Simulation summary

Crystal, Symmetry, System, Theory, Remark, Result
CoCuGaO₄, "Imma, No. 74", 600 K, r²SCAN+U, -, a-axis κ_ph within one 100 nm crystallite 7.0 W m-1 K-1; κ_L ∥ b (within one 100 nm grain) 7.4 W m-1 K-1; κ_L ∥ c (within one 100 nm grain) 6.9 W m-1 K-1
GeLi₂O₄Rb₂, "P-1, No. 2", -, r2SCAN meta-GGA, -, elastic shear modulus 24.0 GPa; modulus of elasticity 61.8 GPa; Poisson's coefficient ν 0.29; density 3.96 g/cm³; bulk modulus B 47.0 GPa; universal anisotropic index 1.1
C₂CeCsO₆, "C2/c, No. 15", -, r²SCAN+U, -, energy separation to the next valence band of the same spin 0.00 eV; splitting between the highest spin-up and highest spin-down valence states 2.06 eV
ordered Ba₀.₅Sr₀.₅As₂, "Pm, No. 6", -, r²SCAN+rVV10, -, stiffness coefficient c46 7.7 GPa
C₂H₈ClN₅O, "P-1, No. 2", "ε_[001] = -4.5%, uniaxial", SCAN0, -, calculated E_g^dir 6.949 eV
B₃MgPt₆, "Cm, No. 8", -, r2SCAN meta-GGA, -, EFG tensor eigenvalue V_zz for Mg 1.16 ×10²¹ V/m²; (V_xx − V_yy)/V_zz at the Mg site 0.26; modulus of the magnesium nuclear quadrupole coupling e²Qq/h 5.60 MHz; frequency of the uppermost Mg NQR line 1.66 MHz
"zirconia/crystalline Mo₃VN₄ interface, interfacial oxygen 7 nm⁻²", -, -, r²SCAN with HSE06 band edges, a learned potential made the glass; doubtful, p-type SBH 3.70 eV
Ba₂HoO₆Pa, "Fm-3m, No. 225", -, r2SCAN meta-GGA, -, V/N 17 Å³ per atom
C₄Ta₃Zr, "P-6m2, No. 187", -, HSE12+SOC, -, calculated energy gap 0.0 eV
IrTa, "P4/mmm, No. 123", "ε_[100] = +1%, uniaxial", r2SCAN meta-GGA, -, lowest optical-branch frequency at the BZ center (negative for an imaginary mode) 122.3 cm^-1
In₃Na₃O₈Tc, "R-3m, No. 166", -, HSE06 hybrid DFT, -, calculated direct band gap 2.93 eV
Fe3Co4Ge, P4/mmm, (112) surface, r2SCAN meta-GGA, -, γ_surf 2.3 J/m^2